{"formula": "ScRh3O6", "sg": "C2/m", "xc": "DFT-r2SCAN", "atomic volume [A^3/atom]": 11.4}